Ni<sub>5</sub>Cu (P-6m2) by DFT-r2SCAN => stiffness coefficient c<sub>11</sub> 341 GPa, stiffness coefficient c<sub>12</sub> 157 GPa, stiffness coefficient c<sub>13</sub> 115 GPa, stiffness coefficient c<sub>33</sub> 361 GPa, stiffness coefficient c<sub>44</sub> 59.7 GPa
perovskite RbUO<sub>3</sub> by DFT-PBEsol => theoretical density 7.701 g/cm^3, ⟨d<sub>NN</sub>⟩ 2.334 angstrom, a 4.311 angstrom, ⟨d<sub>NN</sub>⟩ (Rb site, 12-fold coordination) 3.048 angstrom; vs experimental value: a = 4.323 Å (cubic perovskite)
titanium pyroarsenate (C2/c), vanadium substituting for titanium by r²SCAN with HSE06 band edges => spectral width of the emission at room temperature (e⁻ capture, initial q = +1) 0.65 eV
Sr<sub>2</sub>MnPdO<sub>6</sub> (R-3) by r²SCAN+U => mean phonon frequency ⟨ω⟩ for Sr atoms 144 1/cm, mean phonon frequency ⟨ω⟩ for Mn atoms 278 1/cm, mean phonon frequency ⟨ω⟩ for Pd atoms 241 1/cm, mean phonon frequency ⟨ω⟩ for O atoms 372 1/cm
Y<sub>5</sub>Sn<sub>3</sub> (P6<sub>3</sub>/mcm), (0001)-oriented surface, terminated by half a layer of Y over Y<sub>3</sub>Sn<sub>3</sub> by DFT-r2SCAN => workfunction 2.64 eV
Pt3TeO8 (P63mc) by DFT-r2SCAN => E_above_hull 129 meV/atom, E<sub>coh</sub> 4.11 eV atom⁻¹, theoretical density 9.12 g/cm^3, E<sub>form</sub> (SOC) -0.621 eV atom⁻¹
NaTiVCl6 (C2/c) by r²SCAN+U shifted to the HSE06 gap => principal index of refraction at λ = 589 nm with vibration direction 7° from c 1.83, n(589 nm) nearly ⊥ bc 1.96, n<sub>b</sub>(589 nm) 2.11
Mn<sub>3</sub>O<sub>2</sub>F<sub>4</sub> (Pmn2<sub>1</sub>) by r²SCAN+U => electron density-of-states effective mass 1.6 m₀, effective conduction band density of states (300 K) 5e+19 cm⁻³, spacing of the two lowest conduction bands in the spin channel of the CBM 0.00 eV, absolute energy difference between the majority- and minority-spin conduction band edges 2.75 eV, hole effective mass 3.5 m₀, m*<sub>DOS</sub>,h 6.8 m₀
TaMn2Pd9 (P4/mmm) by DFT-r2SCAN => Ta-site V<sub>zz</sub> -2.51 ×10²¹ V/m², tantalum electric field gradient (EFG) asymmetry parameter 0.00, magnitude of the Ta quadrupole coupling constant 193 MHz, maximum tantalum nuclear quadrupole resonance (NQR) frequency 41.3 MHz, Mn-site V<sub>zz</sub> 0.56 ×10²¹ V/m², manganese electric field gradient (EFG) asymmetry parameter 0.00
ZnO, Pt migration by the interstitial mechanism, wurtzite, charge 0 by RPA+ on r²SCAN's orbitals (remark: this method missed its lab check) => migration barrier in the (0 0 1) plane 1.29 eV
FeThBr<sub>6</sub> (C2/c) by DFT-HSE06 => computed energy band gap 3.66 eV
BaAu<sub>2</sub>P<sub>4</sub> (Fddd) by DFT-r2SCAN => modulus of elasticity in shear 16 GPa, elastic modulus (E) 42 GPa
zinc-blende ZnS (F-43m), V<sub>S</sub>-mediated O<sub>S</sub> diffusion, neutral charge state by DFT-r2SCAN => migration barrier for 3D percolation 2.76 eV
Rb<sub>2</sub>CaCeO<sub>4</sub> (P2/m) by DFT-r2SCAN => Ca-site V<sub>zz</sub> 3.34 ×10²¹ V/m², calcium electric field gradient (EFG) asymmetry parameter 0.28, magnitude of the Ca quadrupole coupling constant 3.29 MHz, maximum calcium nuclear quadrupole resonance (NQR) frequency 0.700 MHz, Ce-site V<sub>zz</sub> 22.4 ×10²¹ V/m², cerium electric field gradient (EFG) asymmetry parameter 0.25
KMg2BO3Cl2 (R32) by DFT-PBEsol => direction-averaged optical dielectric constant 2.251, directionally averaged long-wavelength refractive index 1.500, optical anisotropy Δn (n<sub>e</sub> − n<sub>o</sub>) -0.023
GaV2O4 (I41/amd) by r²SCAN+U => ratio of bulk to shear moduli (K/G) 2.90, P-wave velocity V<sub>P</sub> 7.53 km s⁻¹, shear sound velocity 3.66 km s⁻¹, v<sub>m</sub> 4.11 km s⁻¹, Debye temperature θ<sub>D</sub> 559 K, minimum phonon thermal conductivity 1.7 W m-1 K-1
LaNiSi (P6<sub>3</sub>/mmc) by DFT-r2SCAN => free-carrier plasma energy without interband screening 4.24 eV, lowest bare plasma energy over all polarisations 2.44 eV, first (lowest) plasmon energy 13.74 eV, quasi-static Q<sub>LSPR</sub> (−ε<sub>1</sub>/ε<sub>2</sub>) at 633 nm 0.00, solar absorptance of an opaque sample 41 %, T<sub>vis</sub> of a 10 nm film 36 %
CsZn2 (#74), fixed CsHg2 cell by DFT-r2SCAN => density of states N(E) averaged over approximately E<sub>F</sub> ± 0.2 eV 0.542 states/eV per atom
Fe5B2Si (I4/mcm), +0.8% uniaxial strain along [100] by MACE-MPA-0 (machine-learned potential) => strain energy 0.448 meV/atom, σ (uniaxial, tension positive) 1.882 GPa
a-Ti<sub>23.7</sub>Mg<sub>14.5</sub>O<sub>61.8</sub> by r²SCAN+rVV10 (remark: a learned potential made the glass) => harmonic phonon specific heat at 500 K 0.886 J/(g K), harmonic phonon specific heat at 600 K 0.919 J/(g K)
Ta<sub>4</sub>Fe<sub>4</sub>Si<sub>7</sub> (I4/mmm) by r²SCAN, for the best-conducting or the mean polarisation (remark: above a zero of ε1 at 0.64 eV that is too damped to count) => lowest plasmon energy (best-conducting or mean polarization) 21.43 eV
Mg<sub>2</sub>CoGe (P6<sub>3</sub>/mmc) by DFT-r2SCAN => average interband ε₂ between 800 and 2500 nm 21
CdI2-type iron(II) iodide, at the r2SCAN+U+rVV10 geometry by r²SCANh => computed energy band gap 1.98 eV
Y<sub>3</sub>Pd<sub>2</sub>Si<sub>3</sub> (Cmcm) by HSE06 + SOC => thermoelectric power of the undoped crystal parallel to the a axis at 600 K 13 uV/K, thermoelectric power of the undoped crystal parallel to the a axis at 900 K 22 uV/K, b-axis Seebeck coefficient α<sub>b</sub> (undoped, T = 300 K) -1 uV/K, b-axis Seebeck coefficient α<sub>b</sub> (undoped, T = 600 K) 1 uV/K, b-axis Seebeck coefficient α<sub>b</sub> (undoped, T = 900 K) 4 uV/K
Sr<sub>2</sub>BeSi<sub>2</sub>O<sub>7</sub> (P4<sub>2</sub>/mnm) by DFT-r2SCAN => E<sub>form</sub> -3.19 eV atom⁻¹
Zn2Ni2O5 (C2/m) by r²SCAN+U => average volume per atom 10.0 Å³/atom
ScRh<sub>3</sub>(100) (Pm-3m) on NiSb<sub>2</sub>(010) (Pnnm) by r²SCAN+rVV10 => work of separation W<sub>sep</sub> 3.20 J m⁻², closest atomic contact across the interface 2.52 angstrom, contact potential difference V<sub>CPD</sub> 0.22 eV
double perovskite strontium aluminum niobate, (001) plane strained biaxially by +1% by MACE-MPA-0 (machine-learned potential) => strain energy 2.217 meV/atom, avg. in-plane stress (+ = tension) 2.849 GPa
C4H8Br2N4 (P21/c) by r²SCAN+rVV10 shifted to the HSE06 gap => principal index of refraction at λ = 589 nm with vibration direction 55° from c 1.65, index of refraction at 589 nm along a principal axis tilted 23° from a 1.79, n<sub>b</sub>(589 nm) 1.80
Sr2GeN2 (P42/mbc) by DFT-r2SCAN => solar absorptance of an opaque sample 73 %, T<sub>vis</sub> of a 10 nm film 73 %, spectral width of the indefinite-permittivity range 0.52 eV, average interband ε₂ between 800 and 2500 nm 4.7
Ba2Zn3In4Sn (P-4m2), neutral Zn vacancy (5-fold site), 30-atom cell by DFT-HSE06 => density of states N(E) averaged over approximately E<sub>F</sub> ± 0.4 eV 0.358 states/eV per atom
Na<sub>2</sub>TlAg<sub>3</sub>Br<sub>6</sub> (C2/m) by r²SCAN+rVV10 => average volume per atom 26.3 Å³/atom